Simulation summary

LaOCl(001) on a NaYS2(10-14) substrate was studied in r²SCAN+rVV10, where its work of separation equals 0.644 J/m², its shortest distance across equals 2.68 Å and its interface dipole equals 0.430 eV.
Within r²SCAN+rVV10, AgCd2GaS4(010) on a SrMg2As2(10-11) substrate is found to have a work of separation of 0.70 J/m², a shortest distance across of 2.53 Å and an interface dipole of 1.69 eV.
Within r²SCAN+rVV10, ScN(100) on a Zr3GeO8(001) substrate is found to have a work of separation of 1.54 J/m², a shortest distance across of 2.04 Å and an interface dipole of -1.63 eV.
Within r²SCAN+rVV10, Pnma TiSi(001) on P63/mmc CuS(0001) is found to have a work of separation of 2.48 J/m², a shortest distance across of 2.25 Å and a contact potential of -1.63 eV.
Within r²SCAN+rVV10, Al5C3N(0001) on a trigonal La2O3(0001) substrate is found to have a work of separation of 0.94 J/m², a shortest distance across of 1.89 Å and an interface dipole of 0.59 eV.
Ag(111) in contact with scheelite-type HfGeO4(001) was studied in r²SCAN+rVV10 (remark: this method failed a lab check: a work of adhesion's change between two substrates), where its work of separation equals 0.590 J/m², its work of adhesion (at most twice the metal's surface energy) equals 0.590 J/m² and its contact angle equals 122 degrees.
Within r²SCAN+rVV10, Pm-3m VRh3(100) on Pm-3m LiTl(100) is found to have a work of separation of 2.75 J/m², a shortest distance across of 2.54 Å and a contact potential of 1.79 eV.
Within r²SCAN+rVV10, W(110) in contact with Fe2P-type Pd2Si(0001) is found to have a work of separation of 3.87 J/m², a work of adhesion (at most twice the metal's surface energy) of 3.87 J/m², a contact angle of 91 degrees and a spacing of 1.90 Å.
Within r²SCAN+rVV10, Bi2Te3(0001) on a LaSeF(0001) substrate is found to have a work of separation of 0.232 J/m², a shortest distance across of 3.19 Å and an interface dipole of -0.0406 eV.
Within r²SCAN+rVV10, Zr(10-11) on a Sn(100) substrate is found to have a work of separation of 3.12 J/m², a shortest distance across of 2.93 Å and a contact potential of -0.12 eV.
Al3Sc(111) in contact with wurtzite-type AlN(11−20) was studied in r²SCAN+rVV10 (remark: this method failed its lab check), where its work of separation equals 1.93 J/m², its work of adhesion (at most twice the metal's surface energy) equals 1.93 J/m² and its contact angle equals 74 degrees.
Within r²SCAN+rVV10, MgTe(11-20) on a Sr3P2O8(01-12) substrate is found to have a work of separation of 0.616 J/m², a shortest distance across of 1.94 Å and an interface dipole of 1.55 eV.
Within r²SCAN+rVV10, bcc W(110) on a Fe4N(110) substrate is found to have a work of separation of 5.07 J/m², a shortest distance across of 2.46 Å and a contact potential of 1.05 eV.
Ag(111) in contact with N-terminated TaN(10−12) (tungsten carbide type) was studied in r²SCAN+rVV10, where its work of separation equals 1.24 J/m², its work of adhesion (at most twice the metal's surface energy) equals 1.24 J/m², its contact angle equals 90 degrees and its spacing equals 1.96 Å.
Within r²SCAN+rVV10, W(110) in contact with wolframite-type ZnWO4(010) (remark: this method failed a lab check: a work of adhesion's change between two substrates) is found to have a work of separation of 1.63 J/m², a work of adhesion (at most twice the metal's surface energy) of 1.63 J/m² and a contact angle of 126 degrees.
Ga7Te10(01-12) on a cubic CdSe(110) substrate was studied in r²SCAN+rVV10, where its work of separation equals 0.42 J/m², its shortest distance across equals 2.44 Å and its interface dipole equals 0.24 eV.
ZrSiSe(001) on a rhombohedral GeTe(11-20) substrate was studied in r²SCAN+rVV10 (remark: this method failed a lab check: work of separation), where its work of separation equals 0.330 J/m².
Fd-3m LaRu2(110) on C2221 BaNb2O6(010) was studied in r²SCAN+rVV10 (remark: this method failed a lab check: work of separation), where its work of separation equals 1.58 J/m².
MoB2(10-14) on an AlInN2(100) [wurtzite (11-20)] substrate was studied in r²SCAN+rVV10 (remark: this method failed a lab check: work of separation), where its work of separation equals 2.38 J/m².
Within r²SCAN+rVV10, PbClF(001) on a SnO2(110) substrate is found to have a work of separation of 0.621 J/m², a shortest distance across of 2.32 Å and an interface dipole of -0.408 eV.
Within r²SCAN+rVV10, Cu(001) on TaN-ended TaN(11−21) (ε-TaN structure) is found to have a work of separation of 2.59 J/m², a work of adhesion (at most twice the metal's surface energy) of 2.59 J/m², a contact angle of 74 degrees and a spacing of 1.96 Å.
BeS(111)B on an Y2SiO5(10-1) substrate was studied in r²SCAN+rVV10, where its work of separation equals 1.73 J/m², its shortest distance across equals 1.54 Å and its interface dipole equals 2.72 eV.
SnSe2(0001) on a ScN(100) substrate was studied in r²SCAN+rVV10, where its work of separation equals 0.58 J/m², its shortest distance across equals 2.95 Å and its interface dipole equals 1.16 eV.
Within r²SCAN+rVV10, F-43m SiC(110) on Fm-3m BaF2(110) is found to have a work of separation of 1.26 J/m², a shortest distance across of 1.71 Å and an interface dipole of 3.69 eV.
CdP2(110) on a ferroelectric orthorhombic ZrO2(210) substrate was studied in r²SCAN+rVV10, where its work of separation equals 1.02 J/m², its shortest distance across equals 2.17 Å and its interface dipole equals 0.73 eV.
Sb(0001) on TaB(111) (CrB structure) was studied in r²SCAN+rVV10, where its work of separation equals 1.42 J/m², its work of adhesion (at most twice the metal's surface energy) equals 0.60 J/m², its contact angle equals 0 degrees and its spacing equals 2.18 Å.
Within r²SCAN+rVV10, P4/nmm AgLaOS(001) on P-3m1 Ba5Ta4O15(0001) is found to have a work of separation of 0.93 J/m², a shortest distance across of 2.35 Å and an interface dipole of 1.77 eV.
PtP2(110) on a BP(110) substrate was studied in r²SCAN+rVV10, where its work of separation equals 2.33 J/m², its shortest distance across equals 1.97 Å and its interface dipole equals -0.41 eV.
Within r²SCAN+rVV10, NaLuS2(0001) on a TiO2(110) (P4_2/mnm) substrate is found to have a work of separation of 0.531 J/m², a shortest distance across of 2.21 Å and an interface dipole of -2.10 eV.
Within r²SCAN+rVV10, YCo5(10-10) on a CaPdF6(01-12) substrate (remark: this method failed a lab check: work of separation) is found to have a work of separation of 6.63 J/m².
Within r²SCAN+rVV10, Ta2Se(001) on a Ru(0001) substrate is found to have a work of separation of 1.58 J/m², a shortest distance across of 2.44 Å and a contact potential of -1.39 eV.
Within r²SCAN+rVV10, TaRu(101) on a Hf2Te(001) substrate is found to have a work of separation of 2.39 J/m², a shortest distance across of 2.53 Å and a contact potential of 1.17 eV.